{"compound": "Sn4Mg2Sr", "space_group": "C2/c", "method": "DFT-r2SCAN", "mean net atomic charge of Sr from Bader analysis [e]": 1.35, "mean net atomic charge of Mg from Bader analysis [e]": 1.46, "mean net atomic charge of Sn from Bader analysis [e]": -1.06}
{"compound": "Pt2PdTe2", "space_group": "P-1", "method": "DFT-r2SCAN", "mean net atomic charge of Pd from Bader analysis [e]": -0.14, "mean net atomic charge of Pt from Bader analysis [e]": -0.39, "mean net atomic charge of Te from Bader analysis [e]": 0.45}
{"compound": "Rh2LaCa", "space_group": "P4/mmm", "method": "DFT-r2SCAN", "mean net atomic charge of Ca from Bader analysis [e]": 1.29, "mean net atomic charge of La from Bader analysis [e]": 1.26, "mean net atomic charge of Rh from Bader analysis [e]": -1.28}
{"compound": "InCa3O", "space_group": "P6_3/mmc", "method": "DFT-r2SCAN", "mean net atomic charge of Ca from Bader analysis [e]": 1.34, "mean net atomic charge of In from Bader analysis [e]": -2.47, "mean net atomic charge of O from Bader analysis [e]": -1.54}